BaLa3Ru in Pmmm
functional: r²SCAN
shear modulus: 11.6 GPa
elastic modulus (E): 29.3 GPa
Poisson coefficient: 0.26
mass per unit volume: 5.39 g/cc
modulus of hydrostatic compression: 19.2 GPa
universal anisotropy index A^U: 0.62

MnSO3·3H2O in P21/c
functional: r2SCAN+U+rVV10
shear modulus: 20.6 GPa
elastic modulus (E): 54.2 GPa
Poisson coefficient: 0.32
mass per unit volume: 2.51 g/cc
modulus of hydrostatic compression: 48.5 GPa
universal anisotropy index A^U: 0.16
expt.: MnSO3(H2O)3 (Pnma): density 2.4 g/cm³ (single crystal)

Sc₆Ga₂O in #225
functional: r²SCAN
shear modulus: 43 GPa
elastic modulus (E): 111 GPa

Sc₂Hf₂C₃ in #12
functional: r²SCAN
shear modulus: 119 GPa
elastic modulus (E): 285 GPa
Poisson coefficient: 0.19
mass per unit volume: 7.86 g/cc
modulus of hydrostatic compression: 153 GPa
universal anisotropy index A^U: 0.07

MgHf2Ga2 in P4/mbm
functional: r²SCAN
shear modulus: 71.8 GPa
elastic modulus (E): 177 GPa
Poisson coefficient: 0.24
mass per unit volume: 9.27 g/cc
modulus of hydrostatic compression: 112 GPa
universal anisotropy index A^U: 1.9

BiCoSe₂ in #166
functional: r²SCAN
shear modulus: 25.1 GPa
elastic modulus (E): 68.0 GPa
Poisson coefficient: 0.35
mass per unit volume: 7.84 g/cc
modulus of hydrostatic compression: 77.2 GPa
universal anisotropy index A^U: 5.0

MgCdSe2 in I-42d
functional: r²SCAN
shear modulus: 16 GPa
elastic modulus (E): 44 GPa

Cr₆CN₂ in #162
functional: r²SCAN
shear modulus: 131 GPa
elastic modulus (E): 312 GPa
Poisson coefficient: 0.20
mass per unit volume: 6.27 g/cc
modulus of hydrostatic compression: 171 GPa
universal anisotropy index A^U: 0.07

PdGaO2 in R-3m
functional: r²SCAN
shear modulus: 79.0 GPa
elastic modulus (E): 208 GPa
Poisson coefficient: 0.32
mass per unit volume: 7.66 g/cc
modulus of hydrostatic compression: 183 GPa
universal anisotropy index A^U: 1.9

Zr2Cr3Mn in C2/m
functional: r²SCAN
shear modulus: 65.1 GPa
elastic modulus (E): 158 GPa
Poisson coefficient: 0.22
mass per unit volume: 6.55 g/cc
modulus of hydrostatic compression: 92.7 GPa
universal anisotropy index A^U: 0.17

MnGaF₅ in #15
functional: r2SCAN+U
shear modulus: 36.1 GPa
elastic modulus (E): 95.1 GPa
Poisson coefficient: 0.32
mass per unit volume: 4.08 g/cc
modulus of hydrostatic compression: 86.6 GPa
universal anisotropy index A^U: 3.1
expt.: MnGaF5 (β, orthorhombic): density 4.12 g/cm³ (297 K)

HfTiNi₄Al₂ in #123
functional: r²SCAN
shear modulus: 68.0 GPa
elastic modulus (E): 181 GPa
Poisson coefficient: 0.33
mass per unit volume: 8.13 g/cc
modulus of hydrostatic compression: 177 GPa
universal anisotropy index A^U: 0.46

Ta₅In in #65
functional: r²SCAN
shear modulus: 66.0 GPa
elastic modulus (E): 177 GPa
Poisson coefficient: 0.34
mass per unit volume: 15.3 g/cc
modulus of hydrostatic compression: 180 GPa
universal anisotropy index A^U: 1.2

La₆Mg₂₃As in #225
functional: r²SCAN
shear modulus: 22.7 GPa
elastic modulus (E): 57.3 GPa
Poisson coefficient: 0.26
mass per unit volume: 3.10 g/cc
modulus of hydrostatic compression: 40.6 GPa
universal anisotropy index A^U: 0.91

CaGaAs in #63
functional: r²SCAN
shear modulus: 44.6 GPa
elastic modulus (E): 106 GPa
Poisson coefficient: 0.19
mass per unit volume: 4.35 g/cc
modulus of hydrostatic compression: 57.2 GPa
universal anisotropy index A^U: 0.05

CoAl₂Si₂ in #12
functional: r²SCAN
shear modulus: 65.3 GPa
elastic modulus (E): 169 GPa
Poisson coefficient: 0.29
mass per unit volume: 4.03 g/cc
modulus of hydrostatic compression: 133 GPa
universal anisotropy index A^U: 0.72

BaZn₂O₃ in #71
functional: r²SCAN
shear modulus: 56 GPa
elastic modulus (E): 146 GPa

NbReSi in #189
functional: r²SCAN
shear modulus: 133 GPa
elastic modulus (E): 341 GPa

Sr₂BiO₄ in #55
functional: r²SCAN
shear modulus: 48.1 GPa
elastic modulus (E): 124 GPa
Poisson coefficient: 0.29
mass per unit volume: 6.57 g/cc
modulus of hydrostatic compression: 98.4 GPa
universal anisotropy index A^U: 0.28

Y₃Mg₃CuAgZn in #174
functional: r²SCAN
shear modulus: 26.6 GPa
elastic modulus (E): 69.7 GPa
Poisson coefficient: 0.31
mass per unit volume: 4.72 g/cc
modulus of hydrostatic compression: 61.4 GPa
universal anisotropy index A^U: 1.3

BaAg₆Sn₂ in #123
functional: r²SCAN
shear modulus: 24.4 GPa
elastic modulus (E): 64.9 GPa
Poisson coefficient: 0.33
mass per unit volume: 8.25 g/cc
modulus of hydrostatic compression: 63.7 GPa
universal anisotropy index A^U: 1.5

LaY4Ag5 in P4/mmm
functional: r²SCAN
shear modulus: 27 GPa
elastic modulus (E): 73 GPa

La₄Ga₂Si₅ in #10
functional: r²SCAN
shear modulus: 51.5 GPa
elastic modulus (E): 126 GPa
Poisson coefficient: 0.22
mass per unit volume: 5.37 g/cc
modulus of hydrostatic compression: 73.7 GPa
universal anisotropy index A^U: 0.34

Mg₄MnSe₅ in #8
functional: r2SCAN+rVV10
shear modulus: 16.5 GPa
elastic modulus (E): 44.8 GPa
Poisson coefficient: 0.36
mass per unit volume: 3.52 g/cc
modulus of hydrostatic compression: 51.7 GPa
universal anisotropy index A^U: 1.2

Sc₃MoO₆ in #148
functional: r2SCAN+U
shear modulus: 75 GPa
elastic modulus (E): 197 GPa

Ca₃Mg₂V₃O₁₂ in #142
functional: r2SCAN+U
shear modulus: 62.0 GPa
elastic modulus (E): 158 GPa
Poisson coefficient: 0.27
mass per unit volume: 3.56 g/cc
modulus of hydrostatic compression: 117 GPa
universal anisotropy index A^U: 0.11

Fe₃Pd₁₃ in #123
functional: r²SCAN
shear modulus: 66 GPa
elastic modulus (E): 178 GPa

Ca4ScIn5 in P4/mmm
functional: r²SCAN
shear modulus: 23.9 GPa
elastic modulus (E): 60.4 GPa
Poisson coefficient: 0.26
mass per unit volume: 4.80 g/cc
modulus of hydrostatic compression: 42.6 GPa
universal anisotropy index A^U: 3.1

C12H14AgN3O3S in Pc
functional: r2SCAN+rVV10
shear modulus: 9.1 GPa
elastic modulus (E): 23.8 GPa
Poisson coefficient: 0.31
mass per unit volume: 2.02 g/cc
modulus of hydrostatic compression: 17.7 GPa
universal anisotropy index A^U: 3.0

Mn₂VGa in #225
functional: r²SCAN
shear modulus: 67 GPa
elastic modulus (E): 165 GPa

PbFCl-type NdSeF
functional: r²SCAN
shear modulus: 48.5 GPa
elastic modulus (E): 124 GPa
Poisson coefficient: 0.28
mass per unit volume: 6.88 g/cc
modulus of hydrostatic compression: 94.9 GPa
universal anisotropy index A^U: 0.24

ScZr6In in P4/mmm
functional: r²SCAN
shear modulus: 43.1 GPa
elastic modulus (E): 111 GPa
Poisson coefficient: 0.29
mass per unit volume: 6.39 g/cc
modulus of hydrostatic compression: 90.0 GPa
universal anisotropy index A^U: 0.70